When amorphous WNbNi (atomic ratio W:Nb:Ni = 50:32:18) is calculated with DFT (r2SCAN) (remark: a learned potential made the glass; some cells are partly ordered; this method failed its lab check), the total thermal conductivity κ_tot at 600 K is 12.1 W/(m K). When AuCuSb2 (space group Amm2) is calculated with DFT (r2SCAN), the E_f is 0.04 eV/atom. We ran r2SCAN+rVV10 on AsBrMgSr (space group R-3m) and found that its computed bandgap energy is 2.21 eV. We ran r2SCAN+rVV10 on BFSe (space group C2/m) and found that its average net Bader charge per B atom is 1.42 e, its average net Bader charge per Se atom is -0.54 e and its average net Bader charge per F atom is -0.87 e. When C16H14N2O (space group P21/m) is calculated with r2SCAN+rVV10, the Vzz(O) is -14.7 ×10²¹ V/m², the O-site field-gradient asymmetry parameter is 0.07, the size of the O NMR quadrupolar coupling CQ is 9.09 MHz and the highest-frequency O NQR line is 2.72 MHz. We ran DFT (r2SCAN) on Ag2Pt3Se8 (space group C2/m) and found that its Ag 4d contribution to N(EF) in states per eV per Ag atom is 0.19, its Pt 5d contribution to N(EF) in states per eV per Pt atom is 0.19 and its Se 4p contribution to N(EF) in states per eV per Se atom is 0.57. We ran DFT (r2SCAN) on AsKO6Te (space group P312) and found that its V/N is 14.7 Å3/atom. We ran r2SCAN with HSE06 band edges on Mg on the Y site (Mg_Y) in Ba2O6TaY (space group Fm-3m) (in the growth that favours it most) (remark: The perfect crystal gains by a distortion that a defect or a carrier set off in another calculation, so it is probably unstable at 0 K, and these numbers are for the undistorted form) and found that its E_form (EF at midgap) is -0.48 eV. When Sr2B2SiO7 (space group P-421m) is calculated with SevenNet-0 (machine-learned potential), the E_f is -2.83 eV/atom. We ran r2SCAN+rVV10 shifted to the HSE06 gap on Br4Te (space group C2/c) and found that its refractive index along the b axis at 589 nm is 2.61, its refractive index n at 30° from [100] (λ = 589 nm) is 2.66 and its principal refractive index at 589 nm (axis inclined 30° to c) is 2.84. We ran DFT (r2SCAN) on RuRh6Pd (space group P4/mmm) and found that its average net Bader charge per Ru atom is 0.26 e, its average net Bader charge per Rh atom is -0.03 e and its average net Bader charge per Pd atom is -0.10 e. We ran DFT (r2SCAN) on the (001) face of ordered Rb0.25K0.5Li0.25Ge0.75Si0.25 (space group Pnma) and found that its VBM depth below vacuum is 2.36 eV. When crystalline Zr3AlN4 on amorphous HfSiO4 with 4.5 O/nm² between them is calculated with r2SCAN with HSE06 band edges (remark: a learned potential made the glass; doubtful), the barrier height ΦBp is 4.593 eV. When Cd2Na3O6Sb (space group C2/m) is calculated with DFT (r2SCAN), the E(VB) − E(VB−1) is 0.01 eV. We ran hybrid DFT (HSE06) on F12FeSb2 (space group P-1) and found that its optical permittivity ε_opt is 2.17, its refr. index is 1.47, its n_max − n_min is 0.005, its reflectance R (hν < Eg) is 0.037 and its high-frequency polarizability α∞ is 13.1 Å³ per formula unit. When CuAuSn8 (space group C222) (+1.6% biaxial strain in the (010) plane) is calculated with DFT (r2SCAN), the a-axis lattice constant is 6.511 Å, the b-axis lattice constant is 11.69 Å, the lattice constant c is 6.538 Å, the calculated density is 8.076 g/cm³, the average distance from each atom to its closest neighbor is 2.799 Å and the shortest bond length from Au to its first coordination sphere is 2.904 Å. When MnCu5Zn6 (space group Immm) is calculated with DFT (r2SCAN), the Vzz(Mn) is -1.59 ×10²¹ V/m², the Mn-site field-gradient asymmetry parameter is 0.92, the size of the Mn NMR quadrupolar coupling CQ is 12.7 MHz and the highest-frequency Mn NQR line is 3.40 MHz. We ran DFT (r2SCAN) on GaSnZr6 (space group Pm-3) and found that its rigidity modulus is 54.6 GPa, its tensile modulus is 140 GPa, its Poisson coefficient is 0.28, its calculated density is 7.07 g/cm³, its bulk modulus (K) is 105 GPa and its universal elastic anisotropy (AU) is 0.31. We ran PBEsol+DMFT at 600 K on Ir2LiO6 (space group P321) and found that its smaller of the magnetic-ion shares of the valence and conduction band edge states in DMFT, taken as 0 when no gap exists or a wide band sets it is 0.00 %. When ordered Sr0.5Ca0.5I2 (space group P2_12_12_1) is calculated with r2SCAN+rVV10, the rigidity modulus is 11 GPa and the tensile modulus is 28 GPa. We ran r2SCAN+rVV10 on Ba2CuNRh (space group P4/mmm) and found that its Bader volume averaged over Ba sites is 26.6 Å3, its Bader volume averaged over Rh sites is 25.6 Å3, its Bader volume averaged over Cu sites is 29.5 Å3 and its Bader volume averaged over N sites is 12.6 Å3. We ran r2SCAN+rVV10 with dielectric-dependent hybrid r2SCAN band edges on the CuBr (110) (F-43m)/AlGaAs2 (100) (P-4m2) [zincblende (110)] heterojunction, coincidence cell 3 (remark: this method missed its lab check) and found that its VBM of CuBr relative to AlGaAs2 is -0.80 eV and its CBM of CuBr relative to AlGaAs2 is 0.02 eV. We ran DFT (r2SCAN) on CaCoN2Sr (space group C2/m) and found that its average on-site IFC (Sr) is 111 N/m, its average on-site IFC (Ca) is 117 N/m, its average on-site IFC (Co) is 230 N/m and its average on-site IFC (N) is 162 N/m. When ordered Hf0.5Ti0.5PdW (space group Imm2) (+0.75% uniaxial strain along [010]) is calculated with PET-OMat-S (machine-learned potential), the lowest zone-centre optic mode frequency (negative when imaginary) is -29.85 1/cm.